## Ag1 As1 In2 S2 [I-4m2, tetragonal], In antisite on the Ag site (In_Ag)
r²SCAN+rVV10 with HSE06 band edges results
remark: further charges may be stable
transition level above valence band (+2/+1): 0.76 eV
transition level below conduction band (+2/+1): 0.04 eV
transition level above valence band (+1/0): 0.79 eV
transition level below conduction band (+1/0): 0.01 eV

## wurtzite GaP [P63mc, hexagonal], Sn on the Ga site (Sn_Ga)
HSE06 results
remark: further charges may be stable
transition level above valence band (+1/-1): 2.04 eV
transition level below conduction band (+1/-1): 0.13 eV

## Ca1 O8 Te1 Zr2 [Cmmm, orthorhombic], Ca vacancy defect (Vac_Ca)
r²SCAN with HSE06 band edges results
remark: further charges may be stable
transition level above valence band (+2/0): 0.71 eV
transition level below conduction band (+2/0): 3.23 eV
transition level above valence band (-1/-2): 1.39 eV
transition level below conduction band (-1/-2): 2.55 eV

## S1 Se1 Zn2 [R3m, rhombohedral], F on the S site (F_S)
HSE06 results
transition level above valence band (+1/-1): 2.11 eV
transition level below conduction band (+1/-1): 0.51 eV

## MgZn7O8 [P3m1], interstitial H
HSE06 results
transition level above valence band (+1/0): 2.77 eV
transition level below conduction band (+1/0): 0.04 eV

## S5 Sc4 Se1 [C2/m, monoclinic], Sc vacancy defect (Vac_Sc), 4i site at (0.49, 0, 0.73)
r²SCAN with HSE06 band edges results
remark: further charges may be stable
transition level above valence band (+1/-2): 0.68 eV
transition level below conduction band (+1/-2): 0.31 eV
transition level above valence band (-2/-3): 0.81 eV
transition level below conduction band (-2/-3): 0.19 eV

## half-Heusler TiPtGe [F-43m, cubic], As on the Ge site (As_Ge)
DD-RSH-CAM results
remark: further charges may be stable
transition level above valence band (+1/0): 1.38 eV
transition level below conduction band (+1/0): 0.02 eV

## 4H-SiC, F-P pair (F_C–P_C)
r2SCAN results
transition level above valence band (+2/+1): 1.92 eV
transition level above valence band (+1/0): 2.17 eV